DFT results

wollastonite (CaSiO<sub>3</sub>) in P-1, triclinic, native O interstitial (O<sub>i</sub>), optimal growth conditions for forming the defect
functional: r²SCAN with HSE06 band edges
defect formation energy with E<sub>F</sub> halfway between the VBM and CBM: 2.28 eV

cubic Tb<sub>3</sub>Cu<sub>3</sub>Sb<sub>4</sub> in I-43d, cubic, H interstitial (H<sub>i</sub>), optimal growth conditions for forming the defect
functional: r²SCAN with HSE06 band edges
defect formation energy with E<sub>F</sub> halfway between the VBM and CBM: 1.43 eV

La3YSe6 in P21/c, Se vacancy, site 4e at 0.26 0.68 0.08, in the growth that favours it most
functional: r²SCAN+rVV10 with HSE06 band edges
defect formation energy with E<sub>F</sub> halfway between the VBM and CBM: 1.31 eV

monoclinic Zn<sub>2</sub>Si<sub>2</sub>AsP<sub>3</sub> in C2, monoclinic, As vacancy (V<sub>As</sub>), optimal growth conditions for forming the defect
functional: r²SCAN with HSE06 band edges
defect formation energy with E<sub>F</sub> halfway between the VBM and CBM: 2.52 eV

triclinic Nb<sub>2</sub>MoO<sub>8</sub> in P1, triclinic, H interstitial (H<sub>i</sub>), optimal growth conditions for forming the defect
functional: r²SCAN with HSE06 band edges
remark: further charges may be stable
defect formation energy with E<sub>F</sub> halfway between the VBM and CBM: -0.45 eV

pyrite-type RuS2 in Pa-3, Br on S's site, in the growth that favours it most
functional: r²SCAN with HSE06 band edges
remark: further charges may be stable
defect formation energy with E<sub>F</sub> halfway between the VBM and CBM: 1.51 eV

β-Ga2O3 in C2/m, Mg on Ga's site, site 4i at 0.34 0 0.19, in the growth that favours it most
functional: r²SCAN with HSE06 band edges
remark: further charges may be stable
defect formation energy with E<sub>F</sub> halfway between the VBM and CBM: 1.02 eV

trigonal La<sub>2</sub>O<sub>2</sub>Se in P-3m1, trigonal, Cl-on-O substitution (Cl<sub>O</sub>), optimal growth conditions for forming the defect
functional: r²SCAN with HSE06 band edges
defect formation energy with E<sub>F</sub> halfway between the VBM and CBM: 0.72 eV

cubic CdZn<sub>7</sub>Se<sub>8</sub> in F-43m, cubic, Cd on the Zn site (Cd<sub>Zn</sub>), 4b site (0.5, 0.5, 0.5), under growth conditions most favorable to the defect
functional: r²SCAN with HSE06 band edges
defect formation energy with E<sub>F</sub> halfway between the VBM and CBM: 0.00 eV

α-CuAlCl<sub>4</sub>, H interstitial (H<sub>i</sub>), optimal growth conditions for forming the defect
functional: r²SCAN with HSE06 band edges
defect formation energy with E<sub>F</sub> halfway between the VBM and CBM: 2.03 eV

cubic InAl<sub>3</sub>Sb<sub>4</sub> in P-43m, cubic, O-on-Sb substitution (O<sub>Sb</sub>), optimal growth conditions for forming the defect
functional: r²SCAN+rVV10 with HSE06 band edges
defect formation energy with E<sub>F</sub> halfway between the VBM and CBM: 3.01 eV

monoclinic LiPrO<sub>2</sub> in P2<sub>1</sub>/c, monoclinic, native Li interstitial (Li<sub>i</sub>), optimal growth conditions for forming the defect
functional: r²SCAN with HSE06 band edges
remark: further charges may be stable
defect formation energy with E<sub>F</sub> halfway between the VBM and CBM: -0.75 eV

Ag2BeSnSe4 in I-4, Nd on Ag's site, site 2c at 0 0.5 0.25, in the growth that favours it most
functional: r²SCAN+rVV10 with HSE06 band edges
remark: further charges may be stable
defect formation energy with E<sub>F</sub> halfway between the VBM and CBM: 2.42 eV

BiGeTe3 in P-31m, I on Te's site, in the growth that favours it most
functional: r²SCAN+rVV10 with HSE06 band edges
defect formation energy with E<sub>F</sub> halfway between the VBM and CBM: 1.09 eV

rhombohedral BiInSe<sub>3</sub> in R3m, rhombohedral, F-on-Se substitution (F<sub>Se</sub>), Wyckoff position 3a at (0, 0, 0.82), chemical potentials most favourable to the defect
functional: r²SCAN+rVV10 with HSE06 band edges
defect formation energy with E<sub>F</sub> halfway between the VBM and CBM: 0.51 eV

tetragonal BaCuSeF in P4/nmm, tetragonal, Mg-on-Cu substitution (Mg<sub>Cu</sub>), optimal growth conditions for forming the defect
functional: r²SCAN with HSE06 band edges
defect formation energy with E<sub>F</sub> halfway between the VBM and CBM: 2.03 eV